Computed values

r2SCAN with HSE06 band edges run on KNbS2 in P63/mmc, S vacancy finished: zero phonon line (hole capture at charge -1) = 1.01 eV, relaxation energy (hole capture at charge -1) = 0.09 eV, mean phonon energy (hole capture at charge -1) = 29 meV, lower bound on the Huang Rhys factor (hole capture at charge -1) = 3.3, classical barrier to nonradiative capture (hole capture at charge -1) = 2.22 eV, emission peak if radiative (hole capture at charge -1) = 0.92 eV
hybrid DFT (HSE06) run on cubic CdSe in Fm-3m, biaxial ε_∥ = +2.4%, (110) plane (remark: doubtful) finished: computed smallest direct gap = 1.443 eV [lab value: unstrained CdSe (α, P63mc): band gap = 1.74 eV (298 K)]